hcp Hf by revPBE => lattice constant a 3.225 Å, lattice constant c 5.101 Å [experimental value: a = 3.195, c = 5.051 Å (α, hcp)]
Sr$_{2}$Pd$_{4}$SnGe$_{3}$ (No. 115) by r²SCAN => lattice constant a 4.437 Å, lattice constant c 10.46 Å, density 7.558 g/cm³, mean distance to the nearest neighbour 2.724 Å, mean distance from Pd to its 4 nearest neighbours 2.582 Å